DFT results

r²SCAN predicts that Al₃IrY₃Si₂ [#189] has a unit cell volume of 174.0 Å³ and a number of atoms in the cell of 9.
GGA-PBE predicts that α-Na₂B₄O₇ has a unit cell volume (Z = 4) of 617.2 Å³ and a volume per atom of 11.87 Å³.
LDA gives GaBiO₃ [#161] a unit cell volume (hexagonal axes) of 350.2 Å³ and a number of formula units Z of 6.
r²SCAN gives CuCrHfSe4 [Imma] a unit cell volume of 608.2 Å³ and a number of formula units Z of 4.
HSE predicts that GaPO4 [I-4] has a unit cell volume (12 atoms) of 185.3 Å³.
mBEEF predicts that AlIn₆N₃As₄ [#160] has a unit cell volume (hexagonal axes, Z = 3) of 731.2 Å³.
GGA-PBEsol predicts that PbAl₃Hf₄ [#25] has a unit cell volume of 156.6 Å³ and a number of atoms in the cell of 8.
r2SCAN+D3(BJ) gives Ga₄Se₃S [#8] a unit cell volume of 380.5 Å³ and a number of formula units Z of 2.
r2SCAN+rVV10 gives Np₂PaNa₂Se₆ [#12] a unit cell volume of 630.7 Å³ and a number of formula units Z of 2.
GGA-PBE gives NiPO₄ [#152] a unit cell volume of 248.0 Å³ and a number of formula units Z of 3.
MACE-MPA-0 (machine-learned potential) gives Nb2CoSi2 [C2/m] a unit cell volume of 284.1 Å³ and a number of formula units Z of 4.
r²SCAN gives SnGe2 [I41/amd] a unit cell volume of 321.7 Å³ and a number of atoms in the cell of 12.
HSE predicts that AlTi₂TaB [#123] has a unit cell volume (Z = 1) of 77.23 Å³ and a volume per atom of 15.45 Å³.
rev-vdW-DF2 predicts that C₂HgN₂Te₂ [#12] has a unit cell volume of 355.2 Å³ and a number of atoms in the cell of 14.
r²SCAN gives 2H-WSe₂ a unit cell volume of 130.6 Å³ and a number of atoms in the cell of 6.
rev-vdW-DF2 gives ordered WS₁.₅Te₀.₂₅Se₀.₂₅ [#6] a unit cell volume of 230.5 Å³ and a number of atoms in the cell of 12.